First-principles data

B34Ni50Ta6W10 amorphous alloy by DFT (r2SCAN) (remark: a learned potential made the glass; this method failed its lab check) -> thermal conductivity at 600 K 8.91 W/(m·K)
Al12W68Y20 amorphous alloy by DFT (r2SCAN) (remark: a learned potential made the glass; the alloy has partly unmixed; this method failed its lab check) -> thermal conductivity at 600 K 8.83 W/(m·K)
B30Ti64W6 amorphous alloy by DFT (r2SCAN) (remark: a learned potential made the glass; this method failed its lab check) -> thermal conductivity at 100 K 1.66 W/(m·K), thermal conductivity at 150 K 2.37 W/(m·K), thermal conductivity at 200 K 3.02 W/(m·K), thermal conductivity at 250 K 3.64 W/(m·K), thermal conductivity at 400 K 5.46 W/(m·K), thermal conductivity at 500 K 6.68 W/(m·K)
Ta0.5Y0.5 amorphous alloy by DFT (r2SCAN) (remark: a learned potential made the glass; this method failed its lab check) -> thermal conductivity at 600 K 8.14 W/(m·K)
Ti37Zr63 amorphous alloy by DFT (r2SCAN) (remark: a learned potential made the glass; some cells are partly ordered; this method failed its lab check) -> thermal conductivity at 100 K 2.04 W/(m·K), thermal conductivity at 150 K 2.87 W/(m·K), thermal conductivity at 200 K 3.68 W/(m·K), thermal conductivity at 250 K 4.49 W/(m·K), thermal conductivity at 400 K 6.94 W/(m·K), thermal conductivity at 500 K 8.62 W/(m·K)
Ni54Si27Zr19 amorphous alloy by DFT (r2SCAN) (remark: a learned potential made the glass; this method failed its lab check) -> thermal conductivity at 100 K 1.67 W/(m·K), thermal conductivity at 150 K 2.36 W/(m·K), thermal conductivity at 200 K 3.00 W/(m·K), thermal conductivity at 250 K 3.63 W/(m·K), thermal conductivity at 400 K 5.53 W/(m·K), thermal conductivity at 500 K 6.81 W/(m·K)
amorphous Ca70Ti30 by DFT (r2SCAN) (remark: a learned potential made the glass; the alloy has partly unmixed; this method failed its lab check) -> thermal conductivity at 100 K 2.46 W/(m·K), thermal conductivity at 150 K 3.52 W/(m·K), thermal conductivity at 200 K 4.55 W/(m·K), thermal conductivity at 250 K 5.56 W/(m·K), thermal conductivity at 400 K 8.54 W/(m·K), thermal conductivity at 500 K 10.5 W/(m·K)